Pt₂Nb₃W₃ (Pmm2); DFT (LDA); volume of the conventional unit cell (Z = 1): 127.2 Å³; volume per atom: 15.90 Å³
Ga₃InSb₄ (P3m1); vdW-DF3-opt1; volume of the conventional unit cell: 242.0 Å³; number of formula units Z: 1; volume per atom: 30.25 Å³
SnCu₃Se₂S₂ (C2); DFT (r2SCAN); volume of the conventional unit cell (16 atoms): 331.4 Å³
Al₃CoSc₃Si₂ (P6̄2m); optB88-vdW; volume of the conventional unit cell: 148.5 Å³; number of atoms in the cell: 9
Zr₂HfO₆ (C2); PET-OMat-S (machine-learned potential); volume of the conventional unit cell: 455.7 Å³; number of atoms in the cell: 18
MnFrCl₃ (P6₃/mmc); hybrid DFT (HSE06) (remark: not the ground state); volume of the conventional unit cell: 311.1 Å³; number of formula units Z: 2
Ta2WRu3 (Amm2); PET-MAD-S 1.6 (machine-learned potential); volume of the conventional unit cell (Z = 2): 186.2 Å³
InAg₂BO₄ (I4̄); hybrid DFT (HSE06); volume of the conventional unit cell: 199.7 Å³; number of atoms in the cell: 16; volume per atom: 12.48 Å³
Pb₂RbCl₅ (P2₁/c); r2SCAN+rVV10; volume of the conventional unit cell (Z = 4): 886.1 Å³
C14 Al₂Hf (P6₃/mmc); rVV10; volume of the conventional unit cell (Z = 4): 208.0 Å³
NiK₂Sr₂O₂Te₂ (I4/mmm); DFT (r2SCAN) (remark: not the ground state); volume of the conventional unit cell: 424.7 Å³; number of formula units Z: 2; volume per atom: 23.59 Å³
Sr2CoPd3Al4 (P-4m2); DFT-PBEsol; volume of the conventional unit cell (10 atoms): 190.7 Å³
Pt₂TeSe₆ (P3̄1m); TM (remark: doubtful: it relaxed to a cell whose proportions differ from the given one's by over 8%); volume of the conventional unit cell (Z = 1): 212.6 Å³; volume per atom: 23.62 Å³
Ge₂NiF₆ (P3̄); DFT (LDA); volume of the conventional unit cell: 110.0 Å³; number of atoms in the cell: 9
PdNi₃ (Fm3̄m); MACE-MPA-0 (machine-learned potential); volume of the conventional unit cell (Z = 4): 195.2 Å³; volume per atom: 12.20 Å³
V6IrSi (F4132); DFT (r2SCAN); volume of the conventional unit cell: 837.8 Å³; number of formula units Z: 8
TiSe (P6₃/mmc); DFT-PBEsol; volume of the conventional unit cell (Z = 2): 66.09 Å³
ZrS₂ (P4₂/nmc); DFT (LDA); volume of the conventional unit cell (Z = 2): 118.4 Å³
MnHfSi (P4/nmm); DFT (r2SCAN); volume of the conventional unit cell: 92.64 Å³; number of atoms in the cell: 6
MoZrN₂ (P6̄m2); DFT-PBE; volume of the conventional unit cell (4 atoms): 44.05 Å³
AlCdAsS (R3m); DFT (LDA); volume of the conventional unit cell (hexagonal axes, 12 atoms): 274.0 Å³
SnO2 (R32); PET-OMat-S (machine-learned potential); volume of the conventional unit cell (hexagonal axes, Z = 9): 718.8 Å³
Sc₂Se₃ (P3̄m1); r2SCAN+D3(BJ); volume of the conventional unit cell (Z = 1): 121.8 Å³
Pt₃Y₄Si (Pmm2); DFT (r2SCAN); volume of the conventional unit cell: 178.4 Å³; number of formula units Z: 1